DFT results

- HgMoO4 (P-1): r²SCAN+U cell volume 164.2 Å³, number of formula units Z 2, volume per atom 13.68 Å³
- KRhO$_2$ (P$\bar{3}$m1, No. 164): OFR2 unit-cell volume 51.00 Å³, number of formula units Z 1, volume per atom 12.75 Å³
- Pb$_2$V$_3$O$_9$ (Cc, No. 9): r²SCAN+U volume of the conventional unit cell 766.1 Å³, number of atoms in the cell 56, volume per atom 13.68 Å³
- MoTi$_3$Ge$_4$ (R3, No. 146): PBEsol unit cell volume (hexagonal axes) 374.0 Å³, number of formula units Z 3
- ordered Ta$_{0.5}$Nb$_{0.5}$Si (R$\bar{3}$m, No. 166): SevenNet-0 (machine-learned potential) volume of the conventional unit cell (hexagonal axes, 12 atoms) 200.5 Å³
- ZrHfGe$_2$Sb$_2$ (P4mm, No. 99): PET-MAD-S 1.6 (machine-learned potential) volume of the unit cell 125.9 Å³, number of formula units Z 1, volume per atom 20.99 Å³
- Pd$_2$GeSi (P4/mmm, No. 123): SevenNet-l3i5 (machine-learned potential) (remark: doubtful: it relaxed to a cell whose proportions differ from the given one's by over 8%) cell volume V 61.01 Å³, number of formula units Z 1
- KLi$_3$TiS$_4$ (P$\bar{4}$3m, No. 215): PET-MAD-S 1.6+D3(BJ) (machine-learned potential) unit cell volume 222.4 Å³, number of formula units Z 1
- Rb$_2$HI (P4/mmm, No. 123): PET-OMAD-S (machine-learned potential) conventional cell volume 168.1 Å³, number of atoms in the cell 4, volume per atom 42.02 Å³
- potassium phosphide (P6$_3$/mmc, No. 194): PBE cell volume V 288.8 Å³, number of formula units Z 2, volume per atom 36.10 Å³
- RuRhCo$_8$ (P3m1, No. 156): MACE-MPA-0 (machine-learned potential) volume of the conventional unit cell 117.3 Å³, number of atoms in the cell 10
- L11 CoPt: PBEsol unit cell volume (hexagonal axes, Z = 3) 78.35 Å³, volume per atom 13.06 Å³
- La$_3$Ru (Pnma, No. 62): PBE unit cell volume 495.4 Å³, number of atoms in the cell 16, volume per atom 30.96 Å³
- NaCaLaBr6 (P3): r²SCAN+SOC unit cell volume 254.7 Å³, number of formula units Z 1
- RhPtNi2Ge2 (P4mm): PET-OMat-S (machine-learned potential) unit-cell volume 81.49 Å³, number of formula units Z 1, volume per atom 13.58 Å³
- ordered Pb$_2$HgS$_{2.5}$Se$_{0.5}$ (P3m1, No. 156): PET-OMat-S (machine-learned potential) unit cell volume (12 atoms) 401.5 Å³
- Nb2S2SeTe (P3m1): PBE+D3(BJ) cell volume 125.6 Å³, number of formula units Z 1, volume per atom 20.93 Å³
- Ti(SO$_4$)(OH)$_2$ (P2$_1$/c, No. 14): r2SCAN unit cell volume (40 atoms) 489.2 Å³
- W$_3$N$_2$ (R$\bar{3}$m, No. 166): MS-PBEl volume of the conventional unit cell (hexagonal axes, Z = 3) 170.1 Å³
- CuGa$_2$AsS$_2$ (I$\bar{4}$m2, No. 119): PET-MAD-S 1.6 (machine-learned potential) volume of the conventional unit cell (Z = 2) 241.2 Å³
- C10H4Br2N4S4 (P21/c): rVV10 volume of the unit cell (48 atoms) 717.3 Å³, volume per atom 14.94 Å³
- ZrTiSSe$_3$ (Pm, No. 6): r²SCAN+rVV10 unit cell volume 139.3 Å³, number of formula units Z 1
- Cs2AgRhCl6 (Fm-3m): r²SCAN+rVV10 volume of the unit cell 1028 Å³, number of formula units Z 4
- Pd2AuSn2 (C2/m): r2SCAN unit-cell volume 197.7 Å³, number of atoms in the cell 10, volume per atom 19.77 Å³
- TiMo$_2$Cu (F$\bar{4}$3m, No. 216): MACE-MPA-0 (machine-learned potential) unit-cell volume 239.2 Å³, number of formula units Z 4
- Li$_2$TaNbO$_6$ (Amm2, No. 38): PBEsol conventional cell volume 278.5 Å³, number of formula units Z 2
- yttrium fluoroselenide (Cmcm, No. 63): r2SCAN unit cell volume 263.0 Å³, number of atoms in the cell 12
- In$_2$AlPSb$_2$ (I$\bar{4}$m2, No. 119): rSCAN unit cell volume 359.0 Å³, number of formula units Z 2
- Sc5GeS4 (I4/m): r²SCAN+D3(BJ)-ATM cell volume (Z = 2) 362.7 Å³, volume per atom 18.13 Å³
- ordered Mg$_{0.5}$Cd$_{0.5}$Se$_{0.25}$S$_{0.75}$ (Pmm2, No. 25): LDA volume of the unit cell 150.5 Å³, number of atoms in the cell 8
- gallium(III) phosphide: GFN1-xTB (tight binding) unit cell volume (8 atoms) 180.5 Å³
- ThSb (Fm-3m): r²SCAN+rVV10 conventional cell volume 256.1 Å³, number of atoms in the cell 8